| Formula | Symmetry | Theory | Remark | Result |
|---|---|---|---|---|
| Zr4CN3 | Pm-3m, no. 221 | PBEsol | - | volume of the unit cell (Z = 1) 96.31 Å³ |
| Cd2SSe | R3m | PBEsol | - | volume of the unit cell (hexagonal axes) 317.8 Å³; number of atoms in the cell 12; volume per atom 26.48 Å³ |
| ThNiH4 | F-43m, no. 216 | r²SCAN | - | volume of the unit cell (24 atoms) 234.7 Å³ |
| FeCoAs | F-43m | r²SCAN | - | volume of the unit cell (Z = 4) 165.6 Å³ |
| FeNbTe2 | P3m1 | r2SCAN+rVV10 | - | volume of the unit cell 98.16 Å³; number of atoms in the cell 4 |
| SnMo3Se2Te6 | P3m1, no. 156 | r2SCAN+rVV10 | - | volume of the unit cell 310.2 Å³; number of atoms in the cell 12 |
| BaBiAuSe3 | P21/m, no. 11 | r2SCAN+rVV10 | - | volume of the unit cell 340.8 Å³; number of atoms in the cell 12 |
| La2Cu2Ga | Immm, no. 71 | MACE-MPA-0 (machine-learned potential) | doubtful: it relaxed to a cell whose proportions differ from the given one's by over 8% | volume of the unit cell 223.2 Å³; number of formula units Z 2 |
| KNaGdNbO5 | P4/nmm, no. 129 | r²SCAN | - | volume of the unit cell 263.2 Å³; number of atoms in the cell 18 |
| Tl2PdCl3Br | Amm2, no. 38 | r2SCAN+SOC | - | volume of the unit cell (14 atoms) 442.9 Å³ |
| Mg2Cu3Ga | P63/mmc, no. 194 | r²SCAN | - | volume of the unit cell (12 atoms) 174.1 Å³; volume per atom 14.51 Å³ |
| monoclinic PdBi2 | - | r²SCAN | - | volume of the unit cell (Z = 4) 308.0 Å³ |
| alpha-cristobalite SiO2 | P41212 | SevenNet-l3i5 (machine-learned potential) | - | volume of the unit cell (12 atoms) 184.9 Å³ |
| SrCeO3 | P3m1 | PBE+U | - | volume of the unit cell 78.62 Å³; number of formula units Z 1 |
| ZnGe4O9 | C2, no. 5 | r2SCAN+rVV10 | - | volume of the unit cell 318.2 Å³; number of formula units Z 2 |
| La11V12O36 | P1, no. 1 | r2SCAN+U | - | volume of the unit cell 714.5 Å³; number of atoms in the cell 59 |